Simulation summary

Li3Y(BO3)2 [P21/c]
functional: r2SCAN
rms displacement along one axis at 298 K (Li): 0.107 Å
rms displacement along one axis at 298 K (Y): 0.071 Å
rms displacement along one axis at 298 K (B): 0.077 Å
rms displacement along one axis at 298 K (O): 0.089 Å

Cs3SbO3 [P213], at 300 K
functional: r2SCAN+rVV10
median free path (heat carriers): 18 nm
median speed (heat carriers): 1.4 km/s
median lifetime (heat carriers): 10 ps

orthorhombic SrCa₃Te₄ [Cmmm, orthorhombic], Hᵢ
functional: r2SCAN+rVV10 with HSE06 band edges
transition level above valence band (+1/-1): 1.01 eV
transition level below conduction band (+1/-1): 1.31 eV

tetragonal CaGa₂SiN₄ [I-42m, tetragonal]
functional: r2SCAN
shear modulus: 76.3 GPa
Young's modulus: 198 GPa
Poisson ratio: 0.30
density: 4.68 g/cm³
hydrostatic bulk modulus: 143 GPa
universal anisotropy index: 3.7